Simulation summary

| formula | space group | functional | result |
|---|---|---|---|
| Au2Ga3 | P-3m1 | r²SCAN | energy above hull 90 meV/atom; cohesive energy 3.20 eV/atom; states at Fermi level 0.33 per eV per atom; unenhanced Sommerfeld coefficient 3.95 mJ/(mol K²); density 10.56 g/cm³; formation energy with spin-orbit coupling -0.150 eV/atom |
| orthorhombic LaYRhCu | Amm2, #38 | r²SCAN | energy above hull 28 meV/atom; cohesive energy 4.87 eV/atom; states at Fermi level 0.80 per eV per atom; unenhanced Sommerfeld coefficient 7.52 mJ/(mol K²); density 7.17 g/cm³ |